According to DFT (r2SCAN), rhombohedral Cs3LiSi4As4Te4 (R3m, #160) has a cell volume V (hexagonal axes, 48 atoms) of 2360 Å³.
At the r2SCAN+rVV10 level, cubic Cs2YInCl6 (Fm-3m, #225) shows a cell volume V (40 atoms) of 1402 Å³.
At the r2SCAN+rVV10 level, LaGaBi2O6 (R3) shows a cell volume V (hexagonal axes, Z = 3) of 437.4 Å³ and a volume per atom of 14.58 Å³.
According to r2SCAN+rVV10, rhombohedral LaIn3Te4 (R-3m, #166) has a cell volume V (hexagonal axes) of 792.0 Å³, a number of atoms in the cell of 24 and a volume per atom of 33.00 Å³.